Calculated properties

Task: estimate the DFT (r2SCAN) result for UIr₃ (space group No. 221).
Answer: cell volume V (4 atoms) 65.40 Å³ and volume per atom 16.35 Å³

Q: What does r²SCAN-L give for TiMoAuAl₅ (space group No. 25)?
A: The cell volume V (Z = 1) is 123.4 Å³ and the volume per atom is 15.42 Å³.

Q: What does PET-OMat-S (machine-learned potential) give for ordered Sr₀.₅Ca₀.₅Co₂N₂ (space group No. 97)?
A: The cell volume V (20 atoms) is 298.3 Å³ and the volume per atom is 14.91 Å³.

Task: estimate the BEEF-vdW result for tetragonal YNbO₄.
Answer: cell volume V (Z = 4) 307.9 Å³